Calculated properties

Q: What does GW (G0W0@r2SCAN) give for Cd2Sn2SbP3 (C2, #5)?
A: The theoretical least direct gap is 0.75 eV, the quasiparticle weight at valence top is 0.74, the quasiparticle weight at conduction bottom is 0.75, the theoretical band gap with spin-orbit coupling is 0.70 eV and the theoretical least direct gap with spin-orbit coupling is 0.70 eV.

Task: estimate the DFT-HSE06 result for pseudobrookite-type Sc2TiO5.
Answer: theoretical least direct gap 5.01 eV